DFT results

Sc3Pd2Zn3 (space group P-62m) was studied in r2SCAN meta-GGA, where its calculated band-gap energy equals 0.0 eV.